We ran r2SCAN meta-GGA on L21 VFe2Si and found that its unit cell volume (Z = 4) is 178.4 Å³ and its volume per atom is 11.15 Å³. We ran r2SCAN+U on Ba2MnPoO6 (Fm-3m) and found that its unit cell volume (40 atoms) is 567.2 Å³. We ran HSE06+D3 on BeAl2Te4 (I-4) and found that its unit cell volume (Z = 2) is 379.8 Å³ and its volume per atom is 27.13 Å³. We ran DFT (PBEsol) on Sc3LaO6 (R3) and found that its unit cell volume (hexagonal axes) is 374.5 Å³ and its number of atoms in the cell is 30. When ZnMnSeS (P3m1) is calculated with MACE-MPA-0 (machine-learned potential), the unit cell volume is 369.9 Å³ and the number of formula units Z is 4. When strontium zinc oxide (SrZnO2) (R-3m) is calculated with rigid-ion Morse (force field) (remark: doubtful: it relaxed to a cell whose proportions differ from the given one's by over 8%), the unit cell volume (hexagonal axes) is 235.9 Å³ and the number of atoms in the cell is 12. When HgTl2GeTe4 (I-42m) is calculated with r2SCAN+rVV10, the unit cell volume (Z = 2) is 505.0 Å³. When Al3GaH12 (R-3m) is calculated with PET-OMat-S (machine-learned potential), the unit cell volume (hexagonal axes) is 572.6 Å³ and the number of atoms in the cell is 48. We ran r2SCAN meta-GGA on ordered Cs0.25Rb0.25K0.5CaSb (I4mm) and found that its unit cell volume (24 atoms) is 985.2 Å³. When Hg4Mg2Se5S (Cm) is calculated with r2SCAN meta-GGA, the unit cell volume is 666.1 Å³, the number of formula units Z is 2 and the volume per atom is 27.75 Å³. We ran HSE06 hybrid DFT on Al3ScN4 (P-43m) and found that its unit cell volume is 90.89 Å³, its number of formula units Z is 1 and its volume per atom is 11.36 Å³. When Cr7Mg16AsN24 (Pm) is calculated with r2SCAN meta-GGA, the unit cell volume is 565.4 Å³ and the number of formula units Z is 1. When Sr2Nb2SiO7 (P21) is calculated with r2SCAN meta-GGA, the unit cell volume (Z = 2) is 325.2 Å³. When Pr5Si4 (P4_12_12) is calculated with r2SCAN meta-GGA, the unit cell volume is 975.2 Å³ and the number of atoms in the cell is 36. We ran PET-MAD-S 1.6+D3(BJ) (machine-learned potential) on W2MoS5Se (Cm) and found that its unit cell volume is 329.0 Å³, its number of formula units Z is 2 and its volume per atom is 18.28 Å³. When B6PBi3Sb2 (P3m1) is calculated with DFT (PBEsol), the unit cell volume (12 atoms) is 215.7 Å³ and the volume per atom is 17.98 Å³.